Formula, Symmetry, Case, Functional, Remark, Result
RbTiCdAs2, Pmmn, -, DFT-r2SCAN, -, mass per unit volume 4.77 g/cm³; energy relative to the most stable decomposition products 79 meV per atom; crystal binding energy relative to isolated atoms 3.12 eV per atom
ordered ZnSnAs0.5P1.5, C2, -, DFT-r2SCAN, -, mass per unit volume 4.79 g/cm³; energy relative to the most stable decomposition products 3 meV per atom; crystal binding energy relative to isolated atoms 3.08 eV per atom
HgBe3Se4, I-42m, -, r2SCAN+rVV10, -, mass per unit volume 5.75 g/cm³; energy relative to the most stable decomposition products 54 meV per atom; crystal binding energy relative to isolated atoms 3.61 eV per atom
VWSn, Cmcm, -, DFT-r2SCAN, -, mass per unit volume 10.66 g/cm³; crystal binding energy relative to isolated atoms 5.23 eV per atom; DOS(EF) 0.59 per eV per atom
melt-quenched amorphous S0.36Se0.27Te0.19Sb0.18, -, -, r2SCAN+rVV10, -, mass density ρm 4.385 g/cm³; average bond length d_avg 2.510 Å
melt-quenched amorphous hafnium lanthanum oxynitride (Hf0.59La0.41O1.113N0.455), -, -, r2SCAN+rVV10, a learned potential made the glass, mass density ρm 8.072 g/cm³; modulus of elasticity 109.050 GPa; average coordination number of the cations 6.025; average bond length d_avg 2.285 Å; formation energy -3.100 eV per atom
LaNb2C3, Immm, -, DFT-r2SCAN, -, mass per unit volume 6.86 g/cm³; crystal binding energy relative to isolated atoms 7.10 eV per atom; DOS(EF) 0.314 per eV per atom
Cu4GeO6, C222, -, r2SCAN+U, -, mass per unit volume 5.65 g/cm³; energy relative to the most stable decomposition products 60 meV per atom
Ca16ScSn14O46(NO2), P-1, NM calculation, r2SCANh, -, mass per unit volume 5.24 g/cm³
PrPaO4, I4_1/amd, -, DFT-r2SCAN, -, mass per unit volume 8.71 g/cm³
Ca24Ru5MoO36, P-3, -, DFT-r2SCAN, -, mass per unit volume 4.23 g/cm³; energy relative to the most stable decomposition products 44 meV per atom; crystal binding energy relative to isolated atoms 5.59 eV per atom
Sr3AlHO4, I4/mcm, -, r2SCAN+rVV10, -, mass per unit volume 4.70 g/cm³; energy relative to the most stable decomposition products -34 meV per atom; crystal binding energy relative to isolated atoms 5.41 eV per atom